Calculated properties

trigonal Al2 C4 Mo1 Ti5 (P-3m1, trigonal) was studied in PBEsol+DMFT, where its calculated band gap equals 0.0 eV.

Within r2SCAN0, rhombohedral Au3 H3 La3 P2 Sb1 (R3, rhombohedral) is found to have a calculated smallest direct gap of 1.685 eV.

Within r²SCAN, orthorhombic Co2 Ni1 Pt6 (Fmmm, orthorhombic) is found to have an elastic constant (C11) of 351 GPa, an elastic constant (C12) of 182 GPa, an elastic constant (C13) of 213 GPa, an elastic constant (C22) of 319 GPa, an elastic constant (C23) of 184 GPa and an elastic constant (C33) of 348 GPa.

In3Al2P2Sb3 (R3m) (+3% uniaxial strain along [1-100], other dimensions held) was studied in PET-OMat-S (machine-learned potential), where its lowest optical phonon at the zone centre (negative if imaginary) equals 27.17 cm⁻¹.

Within HSE06, trigonal ordered Sn2PbS1.5Te1.5 (P3m1, trigonal) (remark: doubtful: it includes the strain energy of another functional's geometry) is found to have a formation energy of -0.3 eV per atom.

PtZnAl (Cmcm) was studied in r²SCAN, where its width of hyperbolic range equals 0.00 eV and its mean interband ε2 from 800 to 2500 nm equals 22.

monoclinic Gd2 O11 Te4 (C2/c, monoclinic) was studied in r²SCAN, where its largest spin moment within a sphere equals 6.87 μB and its best other order less best altermagnet equals -1.1 meV per magnetic atom.

Within r²SCAN, orthorhombic Al1 Co3 Mn2 (Cmmm, orthorhombic) is found to have a net magnetic moment of 1.3 μB per atom.

monoclinic Al1 Cu4 (P2_1/m, monoclinic) was studied in HSE06, where its density of states within about 0.2 eV of the Fermi level equals 0.235 states/eV per atom.

Within HSE06, a vanadium-for-Ta substitution (site 2 of 3) in rhombohedral C7 Nb2 Ta5 (R-3m, rhombohedral) (6.67% V doping) is found to have a density of states within about 0.4 eV of the Fermi level of 0.280 states/eV per atom.

Within r²SCAN, a random alloy of Mo3Ge0.5Ga0.5 (Pm-3n) is found to have a volume of 15 Å³ per atom.

Within PBEsol, Cd3HgSeTe3 (R3m) is found to have a bulk modulus of 43 GPa.

Within r²SCAN, rhombohedral Au1 Ba3 Pd8 (R3m, rhombohedral) is found to have a states at Fermi level with spin-orbit coupling of 0.62 per eV per atom.

Within r2SCAN+rVV10, C22H26Br2CuN2O4 (P-1) is found to have an electron mass (along b) of 4.7 m_e.

Within r2SCAN+U, trigonal Cl6 Pb1 U1 (P-31c, trigonal) is found to have a sizes of spin moments (with spin-orbit coupling, U) of 1.78 μB and a net spin moment (with spin-orbit coupling) of 1.90 μB per formula unit.

tetragonal Cl5 Rb2 S1 W1 (I4mm, tetragonal) was studied in r2SCAN+U+rVV10, where its calculated least direct gap equals 2.02 eV and its calculated band gap with spin-orbit coupling equals 1.94 eV.

Experimentally, As1 O5 Rb1 Ti1 (Pna21) has a density of 4.05 g/cm³ (single crystal). Within r²SCAN, orthorhombic As1 O5 Rb1 Ti1 (Pna2_1, orthorhombic) is found to have an energy above hull of 0.0 meV/atom, a cohesive energy of 5.16 eV/atom and a density of 4.00 g/cm³.

tetragonal In1 Sb1 Se2 (P4/mmm, tetragonal) was studied in r²SCAN, where its volume equals 26 Å³ per atom.

Within r2SCAN+U, Ra2MnNpO6 (Fm-3m) is found to have a highest NQR line (O) of 0.695 MHz.

monoclinic Ag2 Bi1 F8 Zn1 (P2/m, monoclinic) was studied in r²SCAN, where its magnetisation equals 0.069 T.

a-Si0.78Ge0.22Ox was studied in r²SCAN (remark: a learned potential made the glass), where its static dielectric constant equals 4.197.

Within r²SCAN, AgCd2AlS4 (I-42m) is found to have an electronic permittivity of 5.34, an ionic permittivity of 3.18, a refractive index of 2.31, a birefringence of 0.038, a reflectance below the gap of 0.157 and an electronic polarisability of 26.3 Å³ per formula unit.

trigonal Ag1 O6 Ta1 W1 (P-31c, trigonal) was studied in r²SCAN, where its elastic constant (C11) equals 228 GPa, its elastic constant (C12) equals 148 GPa, its elastic constant (C13) equals 35.6 GPa, its elastic constant (C33) equals 64.4 GPa, its elastic constant (C44) equals 13.5 GPa and its elastic constant (C15) equals 0.8 GPa.

Within r²SCAN, cubic Ba1 H6 Ir1 Na1 (F-43m, cubic) is found to have an electron density of states mass of 1.4 m_e, an effective density of conduction states at 300 K of 3.9e+19 per cm³, a distance to the next conduction band of 2.34 eV, a hole mass of 48 m_e, a hole density of states mass of 45 m_e and an effective density of valence states at 300 K of 7.5e+21 per cm³.